formula, space group, theory, result
antimonselite (antimony selenide), -, DFT-PBEsol, cell volume V (20 atoms) 531.6 Å³; volume per atom 26.58 Å³
Al₄Co₅Ge, "P4/mmm, #123", MS-B86bl, cell volume V 115.4 Å³; number of atoms in the cell 10
LiPd3Al6, P-3m1, DFT-r2SCAN, cell volume V 158.8 Å³; number of atoms in the cell 10
Bi₆C₁₄Cs₂Pb, "P6/m, #175", r²SCAN+rVV10, cell volume V (23 atoms) 523.0 Å³
Ba₄Fe₄O₁₁, "C2/m, #12", DFT-r2SCAN, cell volume V (38 atoms) 531.2 Å³
KS₆Sb₃, "C2/c, #15", DFT-r2SCAN, cell volume V (Z = 4) 1056 Å³
MoTa₅, "Cmmm, #65", N12, cell volume V (Z = 2) 206.8 Å³; volume per atom 17.24 Å³
NaPt₂S₃, "R3̄m, #166", DFT-HSE06, "cell volume V (hexagonal axes, Z = 6) 750.7 Å³"